Compound; Space group; Theory; Result
LuScO2; R-3m; r²SCAN+rVV10; "unit cell volume (hexagonal axes) 188.7 Å³; number of formula units Z 3"
ordered Hf0.4Ti0.6O2; R-3m; r²SCAN+rVV10; "unit cell volume (hexagonal axes, 45 atoms) 438.7 Å³; volume per atom 9.748 Å³"
zirconium germanate; P-4m2; LDA; "unit cell volume (Z = 1) 61.51 Å³; volume per atom 10.25 Å³"
Ta2Nb2AsP7; P1; r2SCAN; "unit cell volume 195.5 Å³; number of formula units Z 1; volume per atom 16.29 Å³"